La3CuGeSe7 (P63) by DFT (PBE) -> unit cell volume (24 atoms) 628.1 Å³, volume per atom 26.17 Å³
CaLaPdCu (Amm2) by HSE12s -> cell volume (8 atoms) 203.4 Å³, volume per atom 25.42 Å³
RbBaSrO6I (R3) by MACE-MPA-0 (machine-learned potential) -> cell volume V (hexagonal axes) 573.5 Å³, number of formula units Z 3
In3Au3AlAs7 (R3m) by MACE-MPA-0 (machine-learned potential) -> unit cell volume (hexagonal axes, 42 atoms) 1131 Å³